Simulation summary

| crystal | symmetry | functional | result |
|---|---|---|---|
| Mg₃WO₆ | Pa-3, #205 | r²SCAN shifted to the HSE06 gap | direct-transition absorption onset at α = 10 × 10⁴ cm⁻¹ 5.43 eV; 589 nm absorption coefficient due to k-conserving transitions 0.00 per μm; ideal solar cell efficiency for a 0.5 μm thick absorber with direct absorption only 0.0 % |
| Rb₂LiBiCl₆ | Fm-3m, #225 | r²SCAN shifted to the HSE06 gap + spin-orbit coupling | direct-transition absorption onset at α = 10 × 10⁴ cm⁻¹ 3.89 eV; 589 nm absorption coefficient due to k-conserving transitions 0.00 per μm; ideal solar cell efficiency for a 0.5 μm thick absorber with direct absorption only 0.1 % |
| cubic PbZrO3 | Pm-3m | r²SCAN shifted to the HSE06 gap + spin-orbit coupling | direct-transition absorption onset at α = 10 × 10⁴ cm⁻¹ 3.68 eV; 589 nm absorption coefficient due to k-conserving transitions 0.00 per μm; ideal solar cell efficiency for a 0.5 μm thick absorber with direct absorption only 3.5 % |
| C₂₄H₁₂B₂N₄S₄ | P-1, #2 | r²SCAN+rVV10 shifted to the HSE06 gap | direct-transition absorption onset at α = 10 × 10⁴ cm⁻¹ 1.59 eV |
| ordered TeIBr | P1, #1 | r²SCAN+rVV10 shifted to the HSE06 gap | direct-transition absorption onset at α = 10 × 10⁴ cm⁻¹ 2.05 eV; ideal solar cell efficiency for a 0.5 μm thick absorber with direct absorption only 22.6 % |
| SrZr3O4F6 | Fm-3m | r²SCAN shifted to the HSE06 gap | direct-transition absorption onset at α = 10 × 10⁴ cm⁻¹ 7.09 eV; 589 nm absorption coefficient due to k-conserving transitions 0.00 per μm; ideal solar cell efficiency for a 0.5 μm thick absorber with direct absorption only 0.0 % |
| Sr₃MgIrO₆ | R-3c, #167 | r²SCAN shifted to the HSE06 gap | direct-transition absorption onset at α = 10 × 10⁴ cm⁻¹ 1.68 eV; ideal solar cell efficiency for a 0.5 μm thick absorber with direct absorption only 20.1 % |
| Ba₂LaSbO₆ | Fm-3m, #225 | r²SCAN shifted to the HSE06 gap | direct-transition absorption onset at α = 10 × 10⁴ cm⁻¹ 6.68 eV; 589 nm absorption coefficient due to k-conserving transitions 0.00 per μm; ideal solar cell efficiency for a 0.5 μm thick absorber with direct absorption only 0.0 % |
| (NH4)2S | Fm-3m | r²SCAN+rVV10 shifted to the HSE06 gap | direct-transition absorption onset at α = 10 × 10⁴ cm⁻¹ 5.37 eV; 589 nm absorption coefficient due to k-conserving transitions 0.00 per μm; ideal solar cell efficiency for a 0.5 μm thick absorber with direct absorption only 0.0 % |
| perovskite KNiF3 | Pm-3m | r²SCAN+U shifted to the HSE06 gap | direct-transition absorption onset at α = 10 × 10⁴ cm⁻¹ 6.81 eV; 589 nm absorption coefficient due to k-conserving transitions 0.00 per μm; ideal solar cell efficiency for a 0.5 μm thick absorber with direct absorption only 0.0 % |
| Rb4CaCd3F12 | Im-3m | r²SCAN shifted to the HSE06 gap | direct-transition absorption onset at α = 10 × 10⁴ cm⁻¹ 7.62 eV; 589 nm absorption coefficient due to k-conserving transitions 0.00 per μm; ideal solar cell efficiency for a 0.5 μm thick absorber with direct absorption only 0.0 % |
| Cs₂CaMnCl₆ | Fm-3m, #225 | r²SCAN+U+rVV10 shifted to the HSE06 gap | direct-transition absorption onset at α = 10 × 10⁴ cm⁻¹ 6.74 eV; 589 nm absorption coefficient due to k-conserving transitions 0.00 per μm; ideal solar cell efficiency for a 0.5 μm thick absorber with direct absorption only 0.0 % |
| CsLi₃Ca₄Br₁₂ | Im-3, #204 | r²SCAN+rVV10 shifted to the HSE06 gap | direct-transition absorption onset at α = 10 × 10⁴ cm⁻¹ 6.32 eV; 589 nm absorption coefficient due to k-conserving transitions 0.00 per μm; ideal solar cell efficiency for a 0.5 μm thick absorber with direct absorption only 0.0 % |
| Na2Te | Fm-3m | r²SCAN+rVV10 shifted to the HSE06 gap | direct-transition absorption onset at α = 10 × 10⁴ cm⁻¹ 3.85 eV; 589 nm absorption coefficient due to k-conserving transitions 0.00 per μm; ideal solar cell efficiency for a 0.5 μm thick absorber with direct absorption only 5.1 % |
| MnSnF₆ | Fm-3m, #225 | r²SCAN+U shifted to the HSE06 gap | direct-transition absorption onset at α = 10 × 10⁴ cm⁻¹ 5.44 eV; 589 nm absorption coefficient due to k-conserving transitions 0.00 per μm; ideal solar cell efficiency for a 0.5 μm thick absorber with direct absorption only 0.0 % |
| K₆EuI₈ | Fm-3m, #225 | r²SCAN+rVV10 shifted to the HSE06 gap | direct-transition absorption onset at α = 10 × 10⁴ cm⁻¹ 6.99 eV; 589 nm absorption coefficient due to k-conserving transitions 0.00 per μm; ideal solar cell efficiency for a 0.5 μm thick absorber with direct absorption only 0.2 % |
| Fr₂CeAgBr₆ | Fm-3m, #225 | r²SCAN+U shifted to the HSE06 gap | direct-transition absorption onset at α = 10 × 10⁴ cm⁻¹ 6.90 eV; 589 nm absorption coefficient due to k-conserving transitions 0.00 per μm; ideal solar cell efficiency for a 0.5 μm thick absorber with direct absorption only 0.0 % |
| Ca₆TiO₈ | Fm-3m, #225 | r²SCAN shifted to the HSE06 gap | direct-transition absorption onset at α = 10 × 10⁴ cm⁻¹ 5.45 eV; 589 nm absorption coefficient due to k-conserving transitions 0.00 per μm; ideal solar cell efficiency for a 0.5 μm thick absorber with direct absorption only 0.0 % |